Calculated properties

According to DFT (r2SCAN), cubic GdAuPb [No. 216] has a reflectance (450 nm) of 50 %, a reflectance (550 nm) of 52 %, a reflectance (633 nm) of 56 % and a reflectance (650 nm) of 56 %.

According to AM05, cubic AuZn3 [No. 221] (in the AuNi3 lattice) has a density of states within about 0.2 eV of the Fermi level of 0.179 states/eV per atom and a mean Fermi velocity of 14.80 10⁵ m/s.

At the DD-RSH-CAM level, an interstitial H atom (H_i) in orthorhombic CaSc2S4 [No. 62] shows a transition level above valence band (+1/-1) of 2.11 eV and a transition level below conduction band (+1/-1) of 0.56 eV.

According to DFT (r2SCAN), orthorhombic LuYO3 [No. 62] (remark: has imaginary modes) has a most imaginary phonon frequency of -63 cm-1 and a highest phonon frequency of 657 cm-1.